[HSE06+D3] C8H26Al2N4 (P-1, no. 2): cell volume V = 331.0 Å³, number of atoms in the cell = 40
[DFT (LDA)] GeRb2Se4Zn (I-42m, no. 121): unit cell volume = 413.8 Å³, number of atoms in the cell = 16
[DFT-PBEsol] AlAs2In2P (Cm, no. 8): volume of the unit cell (12 atoms) = 303.6 Å³
[PET-OMAD-S (machine-learned potential)] Ga2Pt2Y (I4/mmm, no. 139): volume of the conventional unit cell = 176.1 Å³, number of formula units Z = 2
[SevenNet-l3i5 (machine-learned potential)] Co8Fe2MnNi (Cmm2, no. 35): volume of the unit cell = 271.8 Å³, number of atoms in the cell = 24
[DFT-r2SCAN] TaCu2Zn3 (P4/mmm): volume of the unit cell = 81.14 Å³, number of formula units Z = 1
[CHGNet 0.3.0 (machine-learned potential)] NiO6Y2Zn (R-3, no. 148): unit cell volume (hexagonal axes) = 332.7 Å³, number of atoms in the cell = 30
[DFT-r2SCAN] AlH3 (R-3c, no. 167): unit cell volume (hexagonal axes, 24 atoms) = 200.2 Å³